Calculated properties

| Formula | Space group | Functional | Result |
|---|---|---|---|
| CuAlS2(110) (I-42d)/Cu2SiS3(010) (Cc) interface | - | r²SCAN+rVV10 | work of separation 1.47 J/m2; shortest interatomic distance across the interface 2.20 Å; dipole potential step across the interface -0.403 eV |
| Cs3AcBi2Se6 | C2/m | r²SCAN+rVV10 | atomic volume 35 Å3/atom |
| BiS | C2/m | rev-vdW-DF2 | calculated electronic band gap 0.0 eV |
| La2Ga2Si | Cmcm | r2SCAN | atomic volume 25 Å3/atom |